Calculated properties

crystal, space group, method, cell volume [Å³], number of formula units Z
Hg₂SeS, "P-4m2, No. 115", Stillinger-Weber (force field), 106.3, 1